Ga2SiO5 (Pnnm); DFT (r2SCAN); mass per unit volume 4.42 g/cm^3; energy above the lowest-energy combination of other phases 19 meV/atom; crystal binding energy relative to isolated atoms 5.49 eV atom⁻¹
double perovskite Ca2CoReO6; DFT (r2SCAN); energy above the hull (EAH) 0.0 meV/atom; crystal binding energy relative to isolated atoms 5.69 eV atom⁻¹; mass per unit volume 6.14 g/cm^3; E_form (SOC) -2.338 eV atom⁻¹
Zr3CN2 (C2/c); DFT (r2SCAN); C44 188 GPa; C55 186 GPa; C66 171 GPa; C15 -18.6 GPa; C25 23.8 GPa; C35 3.3 GPa
cubic silicon(100) covered by cubic carbon(100), coincidence cell 3; r2SCAN+rVV10 with HSE06 band edges; hole barrier from the film into the substrate -0.561 eV; electron barrier from the substrate into the film 3.63 eV; vs experiment: C on Si: Schottky barrier for holes 0.45 eV (298 K, mechanically exfoliated graphene contact, p-type Si, approximate), Schottky barrier for electrons 0.52 eV (single crystal, graphene contact on flat n-type Si, zero bias, ideality factor 3.9, interfacial insulating layer likely, Richardson plot)
TiCoPtAl (F-43m), -2.4% [001] uniaxial strain; r2SCAN+rVV10; net spin moment 0.50 Bohr magnetons per atom
lanarkite-type dilead molybdate; DFT (r2SCAN); mass per unit volume 7.01 g/cm^3; energy above the lowest-energy combination of other phases -4 meV/atom; crystal binding energy relative to isolated atoms 4.98 eV atom⁻¹; vs experiment: density 7.1 g/cm³ (single crystal)
Rb4Li2BiSb (Amm2), +1.5% uniaxial strain along [001]; PET-OMat-S (machine-learned potential); lowest zone-centre optic mode frequency (negative when imaginary) 37.26 1/cm
CdInNpCl6 (P-31c); r2SCAN+U; net spin moment 0.44 Bohr magnetons per atom
TlCd(NO2)3 (R3), Cl on O's site, site 9b at 0.0 0.77 0.29; r2SCAN with HSE06 band edges; unpaired electron count at charge +1 0.00; unpaired electron count at charge 0 1; unpaired electron count at charge -1 0.00
ZnH2SBr2 (Cmc2_1); r2SCAN+rVV10; energy above the hull (EAH) 80 meV/atom; crystal binding energy relative to isolated atoms 2.58 eV atom⁻¹; mass per unit volume 3.20 g/cm^3
CuMnTeO6 (C2); r2SCAN+U; mass per unit volume 5.88 g/cm^3; energy above the lowest-energy combination of other phases 21 meV/atom
TiCoSi (Pnma), +2% uniaxial strain along [100]; LDA (VWN); electronic density of states near the Fermi level (within about 0.4 eV) 0.765 states/eV per atom
Hf2TeS6 (C2/m), F_S, 4i site at (0.49, 0, 0.74), under the growth conditions most favorable for the defect; r2SCAN+rVV10 with HSE06 band edges (remark: further charges may be stable); formation energy (charge +1, Fermi level at VBM) -0.05 eV; formation energy (charge -1, Fermi level at VBM) 2.17 eV
Co2RhIr3 (R-3m); DFT (r2SCAN); Co 3d orbital occupancy per atom 7.6; EF-referenced center of mass of the occupied Co 3d partial DOS -2.97 eV; Rh 4d orbital occupancy per atom 8.2; EF-referenced center of mass of the occupied Rh 4d partial DOS -3.37 eV; Ir 5d orbital occupancy per atom 7.9; EF-referenced center of mass of the occupied Ir 5d partial DOS -3.77 eV
Rh2NiGa3 (P4/mmm), Zn_Ga (14-fold site), 1 out of 12; OFR2; electronic density of states near the Fermi level (within about 0.4 eV) 0.433 states/eV per atom
RbAgSe (P-6m2); r2SCAN+rVV10; E_f -0.79 eV atom⁻¹